Compound	Method	Remark	Calculated band gap including tail states [eV]
amorphous La$_{20}$Al$_{20}$O$_{60}$ (at.%)	DFT-HSE06	a learned potential made the glass	5.27
amorphous (SiO$_{2}$)$_{0.61}$(MgO)$_{0.39}$	DFT-HSE06	a learned potential made the glass	5.583